Calculated properties

HSE06 predicts that a pair made of the H interstitial and the H interstitial in baddeleyite-type hafnium dioxide has a metastable (2+/+) charge transition level above the VBM of 5.31 eV, a metastable (2+/+) charge transition level below the CBM of 0.38 eV, a metastable (+/0) charge transition level above the VBM of 1.60 eV, a metastable (+/0) charge transition level below the CBM of 4.08 eV, a metastable (0/-) charge transition level above the VBM of 5.55 eV and a metastable (0/-) charge transition level below the CBM of 0.14 eV.
HSE06 gives a pair made of a substitutional Ge impurity at the Zr site and a substitutional C impurity at the O site in m-zirconium oxide (remark: the host may rearrange around C_O–Ge_Zr(+6); C_O–Ge_Zr(+6) may not be converged) a metastable (6+/5+) charge transition level above the VBM of 2.99 eV and a metastable (6+/5+) charge transition level below the CBM of 2.22 eV.
HSE06 gives C on O's site next to Hf on Ga's site in beta-Ga2O3 in C2/m (remark: C_O–Hf_Ga(+5) may not be converged; the host may rearrange around C_O–Hf_Ga(+5)) a metastable (5+/4+) charge transition level above the VBM of 1.87 eV and a metastable (5+/4+) charge transition level below the CBM of 2.31 eV.
HSE06 predicts that a pair made of a substitutional N impurity at the O site and a substitutional N impurity at the O site in cubic yttrium(III) oxide has a metastable (+/0) charge transition level above the VBM of 3.53 eV, a metastable (+/0) charge transition level below the CBM of 2.13 eV, a metastable (0/-) charge transition level above the VBM of 3.26 eV, a metastable (0/-) charge transition level below the CBM of 2.40 eV, a metastable (-/2-) charge transition level above the VBM of 2.93 eV and a metastable (-/2-) charge transition level below the CBM of 2.73 eV.